First-principles data

| Compound | Space group | Case | experimental value | Method | Remark | Result |
|---|---|---|---|---|---|---|
| β-bismuth(III) oxide(001) surface | - | - | - | r2SCAN+rVV10 | - | specific surface energy 0.58 J/m2 |
| La3ZnAlSeS6 | P21 | - | - | r2SCAN+rVV10 | - | D_calc 4.62 g cm⁻³; energy above the convex hull of competing phases 9 meV/atom; cohesive energy 5.28 eV per atom |
| amorphous SiO2/HfO2 with an oxide layer of 75% Po and 25% Sr | - | - | - | r²SCAN | a learned potential made the glass | Δt (thickness added to the stack) 3.00 Å; energy per cation relative to the crystalline oxide -0.416 eV |
| La2CuGa | Fm-3m | - | - | r²SCAN | - | incompressibility 54 GPa |
| La3WO6Cl3 | P63/m | - | - | r²SCAN | - | one-dimensional rms displacement of La atoms at 0 K 0.034 Å; one-dimensional rms displacement of W atoms at 0 K 0.026 Å; one-dimensional rms displacement of O atoms at 0 K 0.055 Å; one-dimensional rms displacement of Cl atoms at 0 K 0.054 Å |
| bcc Li(100) on ZrSi2-type HfGe2(010), coincidence cell 2 | - | - | - | r2SCAN+rVV10 | - | ideal work of separation (W_sep) 2.41 J/m2; minimum interfacial distance 2.62 Å; work function difference (Li minus HfGe2) -2.15 eV |
| amorphous Ge26As5Te44Se25 | - | - | - | r2SCAN+rVV10 | a learned potential made the glass; this method failed its lab check; its conductivities tend to be low | Allen-Feldman thermal conductivity at 100 K 0.120 W/m·K; Allen-Feldman thermal conductivity at 150 K 0.125 W/m·K; Allen-Feldman thermal conductivity at 200 K 0.127 W/m·K; Allen-Feldman thermal conductivity at 250 K 0.127 W/m·K; Allen-Feldman thermal conductivity at 400 K 0.129 W/m·K; Allen-Feldman thermal conductivity at 500 K 0.129 W/m·K |
| Zn2P2S6 | R-3 | - | - | r2SCAN+rVV10 shifted to the HSE06 gap | - | no(589 nm) 2.76; refractive index at 589 nm for light polarized along c 2.35 |
| Li4RhH5 | I4/mmm | holes | - | r2SCAN + spin-orbit coupling | The undoped crystal's own electrons and holes change the coefficient by 10 μV/K or more up to 10²¹ per cm³ at 300 K, up to 10²¹ at 600 K and up to 10²¹ at 900 K, and the second set's often at heavier doping and lower temperature too. Those values, of which some even have their sign reversed, hang on the overlap, and on giving electrons and holes the same relaxation time. r2SCAN can close a real gap | absolute Seebeck coefficient S(T = 300 K) at doping level N = 1e+18 cm⁻³ -1 uV/K; absolute Seebeck coefficient S(T = 300 K) at doping level N = 1e+19 cm⁻³ -1 uV/K; absolute Seebeck coefficient S(T = 300 K) at doping level N = 1e+20 cm⁻³ -1 uV/K; absolute Seebeck coefficient S(T = 300 K) at doping level N = 1e+21 cm⁻³ -1 uV/K |
| Cu2In2SeS3 | C2 | - | CuInS1.5Se0.5 (alloy, I-42d): band gap = 1.3 eV (film, spray pyrolysis) | HSE | - | calculated band gap 1.09 eV |
| BaZnF4 (barium zinc fluoride) | Cmc21 | inner-shell 2p electrons of Zn atoms, reference: zinc, in space group 194 | - | r²SCAN | - | core-electron binding energy (CEBE) measured from the VB top 1019.39 eV; chemical shift of the core level -2.41 eV; initial-state shift -5.70 eV; final-state contribution to the core-level shift 3.28 eV |
| Y8Ga3Se4S | R-3m | - | - | r²SCAN | - | perceptual lightness L* 66; colour parameter a* 2; b* 4; C*ab 5 |
| CrNiPdPt | I-4m2 | - | - | r²SCAN | - | calculated band gap in the presence of spin-orbit coupling 0.00 eV |
| TiPt2S2Se4 | Cm | on the lattice of ZrPt2S2Se4 | - | HSE06+D3 | - | calculated Eg (direct) 1.299 eV |
| Ag3AuZn | C2/m | - | - | r²SCAN | - | imaginary dielectric function ε2 (interband only) at 0.5 eV 125; imaginary dielectric function ε2 (interband only) at 0.75 eV 53; imaginary dielectric function ε2 (interband only) at 1 eV 26; imaginary dielectric function ε2 (interband only) at 1.25 eV 13; imaginary dielectric function ε2 (interband only) at 1.5 eV 7.3; imaginary dielectric function ε2 (interband only) at 2 eV 3.4 |
| Cs2TeI6 | Fm-3m | Sr on Cs's site | - | r2SCAN+rVV10 with HSE06 band edges | further charges may be stable | no. of unpaired e⁻ (charge +1) 0.00; no. of unpaired e⁻ (charge 0) 1 |
| Sr2LaZnTe2 | P-3m1 | wavelength: 633, thickness: 10 | - | r²SCAN | - | a* 22; b* color value (+ yellow, − blue) -3; chroma C* 22; planar-surface αs 61 %; visible light transmission (VLT) at 10 nm film thickness 76 %; volume-normalized absorption cross-section of a small spherical particle in water, averaged over λ = 400–700 nm 17.9 μm² per μm³ |
| AlN (aluminum nitride) | - | vacant Al site neighboring a substitutional Hf impurity at the Al site | - | PBE0 | v_Al can rearrange into a lower defect | binding energy for Hf_Al^{+} + Va_Al^{+} -> (Hf_Al-Va_Al)^{2+} (positive if bound) -0.55 eV; binding energy for Hf_Al^{+} + Va_Al^{0} -> (Hf_Al-Va_Al)^{+} (positive if bound) 0.38 eV; binding energy for Hf_Al^{+} + Va_Al^{-} -> (Hf_Al-Va_Al)^{0} (positive if bound) 1.34 eV; binding energy for Hf_Al^{+} + Va_Al^{2-} -> (Hf_Al-Va_Al)^{-} (positive if bound) 1.72 eV; binding energy for Hf_Al^{+} + Va_Al^{3-} -> (Hf_Al-Va_Al)^{2-} (positive if bound) 2.14 eV |
| monoclinic Cr5Te8 | C2/m | - | - | r2SCAN+rVV10 | - | bulk resistivity times mean free path along the axis where the product is largest 48.0 ×10⁻¹⁶ Ω m²; transport spin polarisation 31 % |
| ScPt2Ag | P4/mmm | - | - | r²SCAN | - | shear modulus of elasticity 72.1 GPa; elastic modulus 190 GPa; Poisson's ratio ν 0.32; D_calc 13.8 g cm⁻³; bulk modulus 175 GPa; universal elastic anisotropy (AU) 0.30 |
| chalcopyrite CuGaTe2 | I-42d | - | - | ensemble Monte Carlo (on r2SCAN's valleys corrected by HSE06) | - | electron drift velocity reduction from E_peak to 2E_peak 17 %; maximum electron drift velocity 0.68 10⁷ cm/s; applied field needed to bring electrons to 90% of their highest drift velocity 2.4 kV/cm; μe along the field (Monte Carlo) 3500 cm² V⁻¹ s⁻¹; electron ⟨E⟩ at 20 kV/cm 0.205 eV; average electron velocity over the first 50 nm at 20 kV/cm 1.46 10⁷ cm/s |
| Sc2HfNi4Si4 | Immm | - | - | r²SCAN | - | reflectance (λ = 450 nm) 44 %; reflectance (λ = 550 nm) 50 %; reflectance (λ = 633 nm) 50 %; reflectance (λ = 650 nm) 50 % |
| Sr2La2MgTi3O12 | P1 | - | - | HSE | - | calculated band gap 3.66 eV |
| Y2NiIrZn | Imm2 | - | - | r²SCAN | - | single-crystal elastic constant C11 170 GPa; single-crystal elastic constant C12 87.2 GPa; single-crystal elastic constant C13 94.9 GPa; single-crystal elastic constant C22 167 GPa; single-crystal elastic constant C23 67.6 GPa; single-crystal elastic constant C33 168 GPa |
| Ba2Ti4O9F2 | C2/m | O self-interstitial | - | r2SCAN with HSE06 band edges | further charges may be stable | zero-phonon transition energy for hole capture by the q = -2 defect 2.21 eV |
| W2SeS3 | Pm | - | - | r2SCAN+rVV10 and r2SCAN | - | frequency ω of the strongest infrared-active mode 367 1/cm; integrated intensity of the strongest infrared absorption band 8.02 km/mol; total infrared absorption intensity 30.2 km/mol; highest infrared-active longitudinal optical mode frequency 429 1/cm |
| AgGeF5 | C2/c | - | - | r2SCAN shifted to the HSE06 gap | - | index of refraction at 589 nm for light polarized 7° from the c-axis 1.50; refractive index nb at 589 nm 1.51; refractive index (589 nm, nearly ⊥ bc plane) 1.52 |
| La5AgZn4 | P4/mmm | (100) surface, ending in 3 Zn (out of AgZn4) over 5 La | - | r²SCAN | - | vacuum work function 3.77 eV |
| Hf2Bi | C2/m | - | - | r²SCAN | - | single-crystal elastic constant C11 200 GPa; single-crystal elastic constant C12 70.9 GPa; single-crystal elastic constant C13 53.5 GPa; single-crystal elastic constant C22 148 GPa; single-crystal elastic constant C23 87.3 GPa; single-crystal elastic constant C33 159 GPa |
| ZnTe (zinc telluride) | - | Fe interstitial | - | r2SCAN+rVV10 with HSE06 band edges | - | double donor level (+/2+) above Ev 0.16 eV; double donor level (+/2+) below Ec 2.16 eV; donor level (0/+) above Ev 1.70 eV; donor level (0/+) below Ec 0.62 eV; acceptor level (−/0) above Ev 2.06 eV; acceptor level (−/0) below Ec 0.26 eV |
| Co19Ir5 | R-3m | - | - | r²SCAN | - | atomic volume 11.8 Å3/atom |
| C8H5ClN2O2 | P21/c | - | - | r2SCAN+rVV10 shifted to the HSE06 gap | - | absorption threshold for vertical transitions at α = 1 μm⁻¹ 3.02 eV; calculated absorption onset relative to the band gap 0.02 eV; absorption threshold for vertical transitions at α = 10 μm⁻¹ 3.07 eV; direct optical absorption coefficient α at λ = 589 nm 0.00 per μm; ideal PCE at 0.5 μm absorber thickness (direct transitions only) 3.8 % |